crystal; space group; method; remark; result
Ti₃Ga₅; Pmmm, No. 47; GGA-PBEsol; -; unit cell volume (8 atoms) 121.3 Å³
NbMnRuIr; F-43m, No. 216; HSE; -; "unit cell volume (Z = 4) 240.1 Å³; volume per atom 15.00 Å³"
Na2Lu2SO3; C2; PET-OMAD-S+D3(BJ) (machine-learned potential); doubtful: the cell's symmetry or starting geometry may have kept it from a lower structure; unit cell volume (Z = 2) 234.0 Å³
TiW3O8; P3m1; r²SCAN+U; -; "unit cell volume 130.8 Å³; number of formula units Z 1"
NbWMo5; Fmm2; PET-OMAD-S (machine-learned potential); -; unit cell volume (Z = 4) 438.5 Å³
MoCu; R-3m, No. 166; r²SCAN; -; "unit cell volume (hexagonal axes) 83.54 Å³; number of formula units Z 3; volume per atom 13.92 Å³"
C₁₇H₁₅NO₄; P1, No. 1; rVV10; doubtful: the cell isn't fully relaxed; "unit cell volume (37 atoms) 342.0 Å³; volume per atom 9.242 Å³"
LuMgTiH₇; P-1, No. 2; r²SCAN+rVV10; -; "unit cell volume 1309 Å³; number of formula units Z 16; volume per atom 8.180 Å³"
tetragonal double perovskite Sr₂GaSbO₆; -; MACE-MPA-0+D3(BJ) (machine-learned potential); -; unit cell volume (20 atoms) 248.9 Å³
Mg₃ZrHf₂O₉; P4/mmm, No. 123; SevenNet-0 (machine-learned potential); -; "unit cell volume 205.5 Å³; number of atoms in the cell 15"
MgGa₂Te₂S₂; R-3m, No. 166; r²SCAN+rVV10; -; unit cell volume (hexagonal axes, Z = 3) 544.3 Å³
HfSiC₂; P3m1, No. 156; PET-OMAD-S (machine-learned potential); -; "unit cell volume 155.9 Å³; number of atoms in the cell 12"
Ba₂PbTiO₆; P4/mmm, No. 123; GGA-PBE; -; "unit cell volume 147.9 Å³; number of formula units Z 1"
gamma-indium(III) selenide; P6₁, No. 169; r²SCAN+rVV10; -; "unit cell volume 868.8 Å³; number of atoms in the cell 30"
barium hexafluorozirconate; Cmme, No. 67; r²SCAN+rVV10; -; unit cell volume (32 atoms) 467.8 Å³
cadmium diphosphide; I4₁22, No. 98; PET-OMAD-S (machine-learned potential); -; "unit cell volume (12 atoms) 261.3 Å³; volume per atom 21.77 Å³"
Al₂Ga₃Sb₂As₃; Cm, No. 8; GGA-PBEsol; -; "unit cell volume 499.8 Å³; number of atoms in the cell 20"
Fe₃Ru₅Co₂Ni₄; Amm2, No. 38; PET-OMat-S (machine-learned potential); -; unit cell volume (28 atoms) 334.8 Å³
Rb₂CuSb; C2/m, No. 12; HSEsol; -; "unit cell volume 1165 Å³; number of atoms in the cell 32"
Cr₂VO₅; Cmcm, No. 63; PBE+U; -; unit cell volume (32 atoms) 367.7 Å³
VWIr3; P-1; r²SCAN; -; unit cell volume (10 atoms) 143.3 Å³
Sr₃AlO; Pm-3m, No. 221; vdW-DF3-opt2; -; unit cell volume (Z = 1) 134.9 Å³
Tl2PbS2; R-3m; r²SCAN+rVV10; -; "unit cell volume (hexagonal axes) 425.4 Å³; number of formula units Z 3"
AuInAl; P4/nmm, No. 129; r²SCAN; -; "unit cell volume (Z = 2) 123.7 Å³; volume per atom 20.61 Å³"